Computed values

Li6Ni3Fe5CrO15 (P-1)
functional: r2SCAN+U
decomposition energy ΔEd (compound minus competing phases): 18 meV per atom

MgBeSn2P4 (I-4)
functional: r2SCAN
remark: with spin-orbit coupling
decomposition energy ΔEd (compound minus competing phases): 31 meV per atom